Ga$_2$Li$_3$N$_3$ in R-3m, rhombohedral was studied in HSE06, where its net magnetic moment equals 0.00 μB per formula unit.